DFT results

formula & symmetry & system & theory & remark & result \\
\hline
cotunnite (PbCl2) & - & (1 1 0) surface plane, 7.2 Å slab & DFT-PBEsol & - & mean nearest-neighbor separation 2.699 Å; separation of the film's two opposite outermost atomic planes 7.040 Å; minimum nearest-neighbour distance 2.629 Å \\
PaHBr2 & R3m & - & r2SCAN+rVV10 & - & small-sphere absorption in water over the 400–700 nm range 4.3 μm²/μm³; small-sphere absorption in water over the 700–1350 nm range 14 μm²/μm³ \\
NbVCoPt & Pmmm & - & DFT-r2SCAN & - & Nb–Co nearest-neighbor distance 2.70 Å; V–Pt nearest-neighbor distance 2.70 Å \\
AcNiPuS4 & P-1 & - & DFT-HSE06 & - & calculated E_g 1.16 eV \\
beta-MgMoO4 & C2/m & - & DFT-r2SCAN & - & phonon cutoff frequency 1026 cm^-1; zone-center wavenumber ν_LO of the highest longitudinal mode 1025 cm^-1; first moment of the normalized phonon density of states 400 cm^-1; T_D derived from the average phonon frequency 766 K; widest phononic band gap 235 cm^-1; vibrational energy at 0 K 74.3 meV per atom \\
C14H32Br6P2Se & P-1 & - & r2SCAN+rVV10 & - & stiffness matrix element C11 29.1 GPa; stiffness matrix element C12 7.5 GPa; stiffness matrix element C13 7.4 GPa; stiffness matrix element C22 20.1 GPa; stiffness matrix element C23 8.5 GPa; stiffness matrix element C33 35.8 GPa \\
NaCuF2 & P6_3/mmc & - & DFT-r2SCAN & - & E_onset (α = 10 μm⁻¹) 4.707 eV; reflectance (589 nm) 6.421 %; n(589 nm) 1.664; k at 589 nm 0.125; n(193 nm) 1.707; k at 193 nm 0.480 \\
ScTaP2 & R-3m & - & TM & - & DOS near E_F (about ±0.2 eV) 0.354 states/eV per atom; average Fermi velocity 5.405 10⁵ m/s \\
SrBiO3 & R3 & - & DFT-r2SCAN & - & total-energy difference E(nonpolar reference) − E(polar) 54.3 meV per atom \\
La3SbPO & P2_1/m & - & r2SCAN+rVV10 & - & oxygen electric field gradient (V_zz) 0.35 ×10²¹ V/m²; electric field gradient asymmetry η at the oxygen nucleus 0.41; magnitude of C_Q(O) 0.216 MHz; highest pure quadrupole resonance frequency of oxygen 0.063 MHz \\
SbO2F & Cc & Sb_i, assuming phase equilibrium with the bulk decomposition products & r2SCAN with HSE06 band edges & further charges may be stable & formation energy with the Fermi level at midgap 2.02 eV \\
Ca3Al2(SO4)(OH)2F8·2H2O & C2/c & - & DFT-r2SCAN & - & electron density-of-states effective mass 0.56 m_0; conduction-band effective DOS at 300 K 1.1e+19 per cm³; spacing of the two lowest CBs 1.24 eV; hole DOS effective mass 24 m_0; effective valence band density of states (300 K) 2.9e+21 per cm³; valence-band separation E_v1 − E_v2 0.00 eV \\
Zr8Al4CN3 & P-3m1 & F_N (site 2 of 2), 1-in-9 replacement & DFT-r2SCAN & - & lattice parameter a 3.265 Å; unit cell dimension c 28.93 Å; mean dopant–neighbour distance over the 6 closest atoms 2.397 Å; per-atom volume change ΔV/V_0 0.321 % \\
Fe2IrPt2 & Immm & - & DFT-r2SCAN & - & theoretical density 16.4 g cm⁻³ \\
non-crystalline scandium-oxygen (40 at.% Sc and 60 at.% O) & - & Ti_Sc, averaged over sites & DFT-HSE06 & this method missed its lab check; a learned potential made the glass & vertical (Franck–Condon) +1 → 0 transition level above the VBM 4.90 eV; vertical defect level below E_c, charge state +1 to 0 0.59 eV; vertical (Franck–Condon) 0 → +1 transition level above the VBM 2.44 eV; vertical defect level below E_c, charge state 0 to +1 3.05 eV; vertical (Franck–Condon) -1 → 0 transition level above the VBM 3.75 eV; vertical defect level below E_c, charge state -1 to 0 1.73 eV \\
BeTe (110)/AlInAs2 (112) [zincblende (110)] interface & - & - & DFT-HSE06 & not checked against measurements & VBO (BeTe − AlInAs2) -0.15 eV; CBO (BeTe − AlInAs2) 0.82 eV \\
HfRuRhGa & F-43m & - & DFT-r2SCAN & - & Hf–Rh nearest-neighbor distance 2.70 Å; Hf–Ru nearest-neighbor distance 2.70 Å; Ru–Ga nearest-neighbor distance 2.70 Å \\
Sr3Al4O9 & P-1 & - & DFT-r2SCAN & - & temperature derivative of the conduction band minimum energy at 300 K without thermal expansion -0.37 meV/K; zero-point renormalization of the conduction band minimum at fixed lattice parameters -187 meV; CBM renormalization at 300 K without thermal expansion -251 meV \\
MgZnGa & C2/m & - & DFT-r2SCAN & - & G 22.1 GPa; Young's modulus 59.6 GPa; Poisson ratio 0.35; theoretical density 5.05 g cm⁻³; bulk modulus of elasticity 63.9 GPa; A_U 1.4 \\
Sn2CdS2Se & P3m1 & - & N12 & - & direction-averaged hole mass m_h (harmonic mean) 0.333 m_0 \\
WZ AlAs & - & -1% strain applied along the [0001] axis & rVV10 & - & direction-averaged hole mass m_h (harmonic mean) 0.276 m_0; strain energy 0.989 meV per atom; uniaxial stress σ (positive in tension) -1.315 GPa \\
C9H16O & P3_1 & - & r2SCAN+rVV10 shifted to the HSE06 gap & - & n_o(589 nm) 1.62; refractive index along the c axis at 589 nm 1.61 \\
TaMn2B & Cmcm & - & DFT (LDA) & doubtful: it includes the strain energy of another functional's geometry & formation energy -0.50 eV atom⁻¹ \\
pyrite-type RuSe2 & - & Va_Se, under the most favorable growth conditions for the defect & r2SCAN with HSE06 band edges & - & defect formation energy at the valence band maximum (q = +1) 2.07 eV; defect formation energy at the valence band maximum (q = 0) 2.83 eV; defect formation energy at the valence band maximum (q = -1) 4.66 eV \\